crystal  symmetry  theory  remark  result
Sc<sub>4</sub>Ir<sub>3</sub>  R-3  r2SCAN meta-GGA  -  volume of the conventional unit cell (hexagonal axes) 726.2 Å³; number of formula units Z 6
YSc2GaN4  I-4m2  DFT (PBE)  -  cell volume V 194.0 Å³; number of formula units Z 2; volume per atom 12.13 Å³
chromium phosphide (CrP)  P6<sub>3</sub>/mmc  r²SCAN-L  -  cell volume V 49.31 Å³; number of atoms in the cell 4
MgZn2O3  Imm2  rigid-ion Morse (force field)  -  cell volume V 141.7 Å³; number of atoms in the cell 12
Ca<sub>3</sub>Al<sub>2</sub>Te<sub>2</sub>O<sub>12</sub>  P1  r2SCAN meta-GGA  -  unit-cell volume 212.4 Å³; number of formula units Z 1
PtZn<sub>3</sub>  I4/mmm  r2SCAN meta-GGA  -  conventional cell volume 223.4 Å³; number of formula units Z 4; volume per atom 13.96 Å³
Se  Pm-3m  DFT-LDA  -  unit cell volume 21.18 Å³; number of atoms in the cell 1
cobalt(III) selenide (Co<sub>2</sub>Se<sub>3</sub>)  Pbcn  r²SCAN+rVV10  -  unit cell volume (20 atoms) 316.8 Å³; volume per atom 15.84 Å³
Co<sub>2</sub>In<sub>2</sub>Si<sub>3</sub>  P-3m1  r2SCAN meta-GGA  -  unit cell volume (Z = 11) 1242 Å³
YGaH6  R-3m  HISS  -  conventional cell volume (hexagonal axes, 24 atoms) 205.2 Å³
BaYLiAg  I4/mmm  r2SCAN meta-GGA  -  cell volume 475.6 Å³; number of atoms in the cell 16
Ca<sub>5</sub>CrNi<sub>2</sub>O<sub>8</sub>  P4/mmm  DFT (PBEsol)  -  unit cell volume 190.3 Å³; number of formula units Z 1; volume per atom 11.90 Å³
Li2TiWO6  R3  DFT (PBEsol)  -  cell volume (hexagonal axes) 298.8 Å³; number of atoms in the cell 30; volume per atom 9.960 Å³
ordered In<sub>2</sub>Al<sub>0.5</sub>Ga<sub>0.5</sub>PBi<sub>2</sub>  C222  rev-vdW-DF2  -  unit cell volume (24 atoms) 790.9 Å³
CaPd2As2  I4/mmm  SevenNet-0 (machine-learned potential)  -  unit-cell volume 195.3 Å³; number of formula units Z 2
Cs<sub>2</sub>MoCl<sub>3</sub>Br<sub>3</sub>  R3m  PET-OMat-S (machine-learned potential)  -  cell volume (hexagonal axes) 963.0 Å³; number of atoms in the cell 27
LiGa<sub>3</sub>As<sub>2</sub>Te<sub>2</sub>  P-4m2  PET-OMat-S (machine-learned potential)  -  unit cell volume (Z = 1) 215.3 Å³
PdTe  R3m  OFR2  -  unit-cell volume (hexagonal axes) 399.4 Å³; number of formula units Z 9; volume per atom 22.19 Å³
Dy<sub>5</sub>Ho<sub>3</sub>N<sub>8</sub>  R-3m  r2SCAN meta-GGA  -  volume of the unit cell (hexagonal axes) 695.0 Å³; number of formula units Z 3
VAl<sub>2</sub>  I4/mmm  DFT-LDA  not the ground state; doubtful  unit cell volume (6 atoms) 84.79 Å³
Ta<sub>2</sub>NbO<sub>4</sub>(PO<sub>4</sub>)<sub>2</sub>F  P2<sub>1</sub>/c  r²SCAN+rVV10  -  unit-cell volume 514.1 Å³; number of formula units Z 2; volume per atom 14.28 Å³
α-diniobium carbide  Pnma  revPBE+D3  -  conventional cell volume (Z = 4) 162.2 Å³
FeNi<sub>2</sub>  P-3m1  EAM (force field)  -  volume of the unit cell 33.32 Å³; number of atoms in the cell 3
ZrTa<sub>3</sub>Si<sub>2</sub>C<sub>6</sub>  P3m1  PET-OMAD-S (machine-learned potential)  -  volume of the unit cell 157.4 Å³; number of formula units Z 1; volume per atom 13.12 Å³